We ran HSE06 on O on As's site in SrLaAsSe [R3m] and found that its E(1+/0) - E_VBM is 1.35 eV and its E_CBM - E(1+/0) is 0.02 eV. When ordered Sr0.5Ca0.5SnO3 [Amm2, #38] is calculated with MACE-MPA-0 (machine-learned potential), the B0 is 121 GPa. When Cmcm V2B3(010) on Fm-3m Mg2Si(110) is calculated with r2SCAN+rVV10 with HSE06 band edges (remark: this method failed a lab check: a barrier's change between two metals on one substrate), the n-type Schottky barrier is 0.06 eV and the p-type Schottky barrier is 0.48 eV. When Ag2 Al1 Zr2 [Cmmm, #65] is calculated with r2SCAN, the spectral reflectance R(λ) at 450 nm is 56 %, the spectral reflectance R(λ) at 550 nm is 54 %, the spectral reflectance R(λ) at 633 nm is 57 % and the spectral reflectance R(λ) at 650 nm is 57 %. We ran r2SCAN on Cu2 La1 Sc1 Si2 [P-3m1, #164] and found that its DOS(EF) is 0.34 per eV per atom. When Co2 Ga1 Mn1 N1 [P4/mmm, #123] is calculated with r2SCAN, the C_abs/V of a small sphere in water (400–700 nm) is 14 μm²/μm³ and the C_abs/V of a small sphere in water (700–1350 nm) is 6.4 μm²/μm³. When ordered CoSe1.5S0.5 [C2/m, #12] is calculated with r2SCAN+rVV10, the colour parameter L* is 75, the redness (a*) is 2, the CIELAB b* is -1 and the CIE 1976 a,b chroma is 2. When Ge1 Mn2 Se4 [I-42m, #121] (at T = 300 K) is calculated with r2SCAN+rVV10, the a-axis lattice thermal conductivity is 2.8 W/mK, the lattice thermal conductivity along the b axis is 2.8 W/mK and the lattice part of the thermal conductivity along c is 5.2 W/mK. When C2H6Cl5TaSe [Cmc21] is calculated with rVV10, the hole eff. mass (directional harmonic avg.) is 3.559 m₀. When Al3 Pt4 Ti1 Y2 [P-4m2, #115] is calculated with r2SCAN, the normalized volume derivative of the magnetic moment, (V/M)(dM/dV) is 2.29. We ran r2SCAN and r2SCAN+rVV10 on As2 O6 S1 [P21212, #18] and found that its static k value is 9.6. We ran r2SCAN on In6 Zr5 [Immm, #71] and found that its imaginary dielectric function ε2 (interband only) at 0.5 eV is 63, its imaginary dielectric function ε2 (interband only) at 0.75 eV is 47, its imaginary dielectric function ε2 (interband only) at 1 eV is 38, its imaginary dielectric function ε2 (interband only) at 1.25 eV is 33, its imaginary dielectric function ε2 (interband only) at 1.5 eV is 27 and its imaginary dielectric function ε2 (interband only) at 2 eV is 20. We ran PET-OMAD-S (machine-learned potential) on sodium bismuth sulfide [I41/amd, #141] and found that its energy relative to the R-3m phase is 20.83 meV/atom. When negative charge carriers (e⁻) in S4 Sc1 Ta1 [P2/m, #10] is calculated with HSE06 + SOC, the 900 K Seebeck coefficient when doped to 1e+18 carriers per cubic centimeter is -189 μV/K, the 900 K Seebeck coefficient when doped to 1e+19 carriers per cubic centimeter is -436 μV/K, the 900 K Seebeck coefficient when doped to 1e+20 carriers per cubic centimeter is -290 μV/K and the 900 K Seebeck coefficient when doped to 1e+21 carriers per cubic centimeter is -93 μV/K. When HoIrSn [P-62m] is calculated with r2SCAN, the plasma frequency along the a axis is 2.9 eV and the c-axis plasma frequency is 4.5 eV. When the (100) surface of Au1 Ba2 Co1 N1 [P4/mmm, #123] (top layer BaCoN, then BaAu) is calculated with r2SCAN, the workfunction is 2.45 eV. When a-Si0.72Ca0.17Y0.11O0.56N0.81 is calculated with r2SCAN+rVV10 (remark: a learned potential made the glass; this method failed its lab check; its conductivities tend to be low), the κAF(100 K) is 0.424 W/mK, the κAF(150 K) is 0.629 W/mK, the κAF(200 K) is 0.778 W/mK, the κAF(250 K) is 0.886 W/mK, the κAF(400 K) is 1.07 W/mK and the κAF(500 K) is 1.14 W/mK. When indium monosulfide [Pnnm, #58] is calculated with derived from a search for surface states (r2SCAN) (remark: may differ on a face or cut of like energy), the surface-to-bulk band gap ratio (semilocal DFT) is 85 %. We ran r2SCAN+rVV10 on Cr1 Fe1 Mn2 Zr2 [C2/m, #12] (remark: doubtful: it includes the strain energy of another functional's geometry) and found that its formation energy per atom is -0.13 eV atom⁻¹. When Y2C3N6 [R-3c] (+2.4% biaxial strain in the (0001) plane) is calculated with HSE06, the a is 6.613 angstrom, the unit cell dimension c is 29.25 angstrom, the D_calc is 2.679 g/cm^3, the average distance from each atom to its closest neighbor is 1.428 angstrom, the minimum first-shell coordination distance d_min of Y is 2.354 angstrom and the longest Y bond length in the first coordination shell is 2.406 angstrom. When Br1 Ga1 Se1 [P3m1, #156] is calculated with r2SCAN+D4, the barrier height for layer gliding is 0.84 meV Å⁻². We ran HSE06 on Bi1 K2 O6 Pa1 [Fm-3m, #225] and found that its calculated bandgap is 3.12 eV. When Ga1 O6 Sm3 [Cmc21, #36] is calculated with r2SCAN (remark: 4f levels left out), the convex hull distance ΔE_hull is 0.0 meV/atom and the D_calc is 7.19 g/cm^3. We ran r2SCAN on Ba3 Mo2 O9 [R-3c, #167] and found that its electron polaron level depth (E_CBM − ε_pol) is 1.52 eV and its self-trapping energy of the electron polaron is 0.58 eV. We ran r2SCAN+U+rVV10 on TlNiAsBr6 [P312] and found that its calculated bandgap is 2.16 eV. We ran PET-MAD-S 1.6 (machine-learned potential) on Fr2Cs3RbH6 [Cm] and found that its G_Hill is 8.42 GPa, its Hill Young's modulus EH is 20.08 GPa, its Poisson's ratio from the Hill-averaged bulk and shear moduli is 0.192, its polycrystalline longitudinal sound velocity is 2.332 km s⁻¹, its transverse acoustic velocity vT in polycrystalline form is 1.440 km s⁻¹ and its ΘD (elastic) is 149.1 K. We ran HSE12s on the (101) surface of Sn4SbAs2 [I-42m] (5.2 Å film) and found that its workfunction is 4.55 eV. We ran r2SCAN on Y4Pd2Cu [R-3m] (remark: metallic, and in good metals electrons carry most of the heat) and found that its B/G is 2.97, its longitudinal sound velocity vL is 4.10 km s⁻¹, its vt is 1.98 km s⁻¹, its vm is 2.22 km s⁻¹, its T_Debye is 230 K and its minimum phonon thermal conductivity is 0.54 W/mK. We ran r2SCAN on Pt8 Sb1 Zn2 [C2/m, #12] and found that its Sb 5p orbital occupancy per atom is 3.2 and its occupied Sb 5p band centre relative to EF is -5.49 eV. When F6 Fe1 V1 [R-3, #148] is calculated with r2SCAN+U, the total magnetic moment per atom is 0.38 μB per atom. We ran r2SCAN+rVV10 on CuInZrTe2Se [Cmcm] and found that its imaginary dielectric function ε2 (interband only) at 0.5 eV is 15, its imaginary dielectric function ε2 (interband only) at 0.75 eV is 16, its imaginary dielectric function ε2 (interband only) at 1 eV is 7.7, its imaginary dielectric function ε2 (interband only) at 1.25 eV is 5.9, its imaginary dielectric function ε2 (interband only) at 1.5 eV is 11 and its imaginary dielectric function ε2 (interband only) at 2 eV is 19. When the (101) surface of trinickel boride [Pnma, #62] (without spin polarization) is calculated with LDA, the workfunction is 5.10 eV.